Crystal  Symmetry  Case  Method  Remark  Result
Sc3FeCo2  P4/mmm  -  r2SCAN meta-GGA  -  wavelength at the reflectance minimum 620 nm; R_min at the reflectivity dip 42 %
Ca3BN3  P4/mmm  -  r2SCAN meta-GGA  -  hole effective mass in the ab plane 0.55 m₀
Ba18Sr35HgO54  P1  -  r2SCAN meta-GGA  -  formation energy per atom -2.83 eV atom⁻¹
SbInSe2  R3m  same cell size and shape as AlInSe2  DFT-LDA  -  D(E) averaged from about 0.2 eV below to about 0.2 eV above EF 0.259 states/eV per atom; mean carrier speed at the Fermi energy 7.668 10⁵ m/s
Hf4VIr3  I4/mmm  -  r2SCAN meta-GGA  -  hafnium 5d occupation number per atom 3.0; centre of gravity of the occupied Hf 5d states with respect to the Fermi energy -3.15 eV; vanadium 3d occupation number per atom 4.0; centre of gravity of the occupied V 3d states with respect to the Fermi energy -1.29 eV; iridium 5d occupation number per atom 7.9; centre of gravity of the occupied Ir 5d states with respect to the Fermi energy -3.70 eV
NdTeCl  P4/nmm  -  TM  -  net spin moment 1.00 μB per atom
InGa2N2As  Imm2  -  vdW-DF3-opt2  -  formation energy per atom -0.14 eV atom⁻¹
RbKThBr6  P-31c  -  r²SCAN+rVV10  -  DOS effective mass md* of the conduction band 31 m₀; effective density of states in the conduction band at 300 K 4.3e+21 cm⁻³; energy offset of the second conduction band from the first 0.00 eV; valence-band hole effective mass 6.4 m₀; valence-band density-of-states effective mass 10 m₀; effective valence band density of states (300 K) 8.4e+20 cm⁻³
Cu4Au4Zn3  Immm  -  r2SCAN meta-GGA  -  density of states at the Fermi level 0.27 per eV per atom
Ca2RhAu3Ga4  P-4m2  -  r2SCAN meta-GGA  -  worst-axis ρ0λ 38.0 ×10⁻¹⁶ Ω m²
BaZn2(AsO4)2  P21/c  K on Ba's site  r²SCAN with HSE06 band edges  -  E_ZPL (electron capture, initial charge 0) 3.71 eV; dFC (electron capture, initial charge state 0) 1.19 eV; mean energy of the phonons coupled to electron capture by a center of charge 0 59 meV; S (Huang–Rhys, lower bound) for e⁻ capture at q = 0 20.2; classical activation energy for non-radiative electron capture by a centre of charge 0 1.32 eV; luminescence band maximum for radiative capture of an electron by the defect with charge 0 2.51 eV
Si3H  R-3m  -  r²SCAN + SOC  -  valence-band spin splitting 0.00 meV; k-linear spin-splitting coefficient of the valence band 0.00 eV Å; spin-splitting energy ΔE (CB) 0.00 meV; spin-splitting parameter α of the conduction band 0.00 eV Å
VO(S2O7)(SO4)  P-1  -  r²SCAN+rVV10  -  band gap pressure coefficient 5.7 meV/GPa; calculated derivative of the band gap with respect to ln V -0.09 eV; calculated direct-gap volume deformation potential aV 0.03 eV; relative change in magnetic moment per unit volumetric strain, (dM/M)/(dV/V) 0.06; bulk modulus B 15.4 GPa
Rb2AsS3  P2_1/c  -  r2SCAN meta-GGA  -  bulk elastic modulus 10 GPa
La3Zn4Ge4  Immm  -  r2SCAN meta-GGA  -  formation energy per atom -0.69 eV atom⁻¹
LaNi3 on 6H-SiC(000-1)  -  -  r²SCAN with HSE06 band edges  this method failed its lab check  n-type Schottky barrier 1.55 eV; p-type Schottky barrier 1.36 eV
Hf3ZnN  Cmcm  -  r2SCAN meta-GGA  -  stiffness matrix element C44 98.0 GPa; stiffness matrix element C55 108 GPa; stiffness matrix element C66 131 GPa
Y3Te4  I4/mmm  -  r²SCAN+rVV10  -  reflectance (λ = 450 nm) 28 %; reflectance (λ = 550 nm) 27 %; reflectance (λ = 633 nm) 30 %; reflectance (λ = 650 nm) 29 %
strontianite (SrCO3)  Pnma  -  optB86b-vdW  -  elastic constant C33 106 GPa; elastic constant C44 37.9 GPa; elastic constant C66 27.0 GPa
MnSbSe2I  C2/m  -  r²SCAN+rVV10  -  ratio of bulk modulus to shear modulus 1.58; longitudinal speed of sound 3.40 km/s; transverse elastic wave velocity vt 2.00 km/s; average sound velocity 2.21 km/s; ΘD 220 K; lower limit of lattice thermal conductivity 0.46 W m-1 K-1
LaMgPd  P-62m  -  r2SCAN meta-GGA  -  formation energy per atom -0.66 eV atom⁻¹
V2MoZn  P4/mmm  -  r2SCAN meta-GGA  -  atomic volume 14.2 Å³ per atom
amorphous Ge30S49Te21  -  -  r²SCAN+rVV10  a learned potential made the glass; this method failed its lab check; its conductivities tend to be low  harmonic (Allen-Feldman) thermal conductivity at 100 K 0.134 W m-1 K-1; harmonic (Allen-Feldman) thermal conductivity at 150 K 0.148 W m-1 K-1; harmonic (Allen-Feldman) thermal conductivity at 200 K 0.155 W m-1 K-1; harmonic (Allen-Feldman) thermal conductivity at 250 K 0.160 W m-1 K-1; harmonic (Allen-Feldman) thermal conductivity at 400 K 0.165 W m-1 K-1; harmonic (Allen-Feldman) thermal conductivity at 500 K 0.167 W m-1 K-1
CsV(PO4)2  C2/m  -  r2SCAN meta-GGA  -  electron effective mass along the b axis 0.69 m₀; effective electron mass at 2° to the a direction 5.5 m₀; electron effective mass at 2° from the normal to the ab plane 35 m₀